Computed values

Within PET-OMAD-S (machine-learned potential), RbBr2 in I4/mmm is found to have a volume of 38.6 Å³/atom.